Calculated properties

Q: What does r²SCAN+rVV10 shifted to the HSE06 gap give for HgCl2 in Pnma?
A: The refractive index at long wavelengths is 1.95, the electronic permittivity is 3.80, the refractive index at 589 nm is 2.00, the birefringence at long wavelengths is 0.261, the birefringence at 589 nm is 0.288 and the Abbe number is 28.
Experiment gives it a refractive index of 1.859 (at 589 nm, 298 K).

Q: What does DFT (r2SCAN) give for Bi6Ti3WO18 in P1?
A: The electron mass (along b) is 0.70 m_e and the electron mass (along a) is 1.6 m_e.

Task: estimate the DFT (r2SCAN) result for Ca2MgMoN4 in Pmn21.
Answer: electrons per atom (filled shells, Mo 4d) 3.8, band centre from the valence band top (filled shells, Mo 4d) -3.30 eV, electrons per atom (filled shells, N 2p) 4.5 and band centre from the valence band top (filled shells, N 2p) -1.78 eV

Task: estimate the DFT (r2SCAN) result for TiFeGa5 in P4/mmm.
Answer: net magnetic moment 0.00 μB per atom